DFT results

Compound, Symmetry, Case, Method, Result
Mn₃Al₂Ge, Cmmm, -, PET-OMat-S (machine-learned potential), bulk modulus 140 GPa
lithium niobite (LiNbO₂), -, -, GGA-PBEsol, lowest optical phonon at the zone centre (negative if imaginary) 70.55 cm⁻¹; mean lattice thermal conductivity at 300 K 22.61 W/(m K); lattice thermal conductivity across the c axis at 300 K 31.37 W/(m K); mean lattice thermal conductivity at 300 K with a single isotope of each element 23.01 W/(m K)
Hf3VNi4, P4/mmm, -, HSEsol, net magnetic moment 0.44 μB per atom
ZrTe4, I41/a, -, r²SCAN, net magnetic moment 0.00 μB per atom
Ti₂TaIr, Ama2, -, r²SCAN, volume 16.1 Å³ per atom
Ba₂Co(BO₃)₂, C2/m, T/K = 600, r²SCAN+U, frequency below which heat is carried (50%) 63 cm-1; frequency below which heat is carried (90%) 266 cm-1
Pb₃ZnSe₄, Amm2, -, GGA-PBEsol, lowest optical phonon at the zone centre (negative if imaginary) 14.60 cm⁻¹
TaAlB, Cmcm, -, r²SCAN, shear modulus 140 GPa; Young's modulus 344 GPa; Poisson ratio 0.22; density 9.73 g/cm³; hydrostatic bulk modulus 206 GPa; universal anisotropy index 0.84